| Compound | Symmetry | Functional | Remark | Formation energy [eV per atom] |
|---|---|---|---|---|
| ThHg$_3$ intermetallic | Fm$\bar{3}$m, no. 225 | r2SCAN | - | -0.26 |
| calcium manganese nickel arsenide (Ca$_2$Mn$_2$NiAs$_3$) | P6$_3$/mmc, no. 194 | r2SCAN | - | -0.90 |
| technetium aluminum silicide (Tc$_3$Al$_2$Si$_4$) | C2, no. 5 | r2SCAN | - | -0.53 |
| thallium tellurite | P3, no. 143 | HSE06 | - | -0.81 |
| potassium rhodium selenide (KRhSe$_2$) | R$\bar{3}$m, no. 166 | r2SCAN+rVV10 | - | -0.87 |
| uranium iridium germanide (UIr$_2$Ge$_2$) | P4/nmm, no. 129 | r2SCAN | - | -0.65 |
| hafnium molybdenum nitride (HfMoN$_2$) | P$\bar{6}$m2, no. 187 | LDA | - | -1.51 |
| sodium lanthanum hafnium oxide (NaLaHf$_2$O$_6$) | P4/mmm, no. 123 | TPSS | doubtful: it includes the strain energy of another functional's geometry | -3.31 |
| molybdenum rhenium boride (MoReB) | Fmmm, no. 69 | r2SCAN | - | -0.31 |
| zirconium tin selenide (ZrSnSe$_3$) | Pnma, no. 62 | HSE06+D3 | - | -1.12 |
| ordered Cs$_{0.2}$Li$_{0.8}$Cl | Amm2, no. 38 | r2SCAN | - | -2.10 |
| AlScSe3 | C2/m, #12 | rev-vdW-DF2 | - | -1.26 |